Simulation summary

formula	space group	functional	result
titanium gallium boride TiGaB	P-6m2	OFR2	cell volume V 36.25 Å³; number of formula units Z 1
SiGe7	R3	DFT (LDA)	unit-cell volume (hexagonal axes, 24 atoms) 467.0 Å³